Simulation summary

YVB₄ [P6/mmm]
functional: DFT-r2SCAN
volume: 9.7 Å³/atom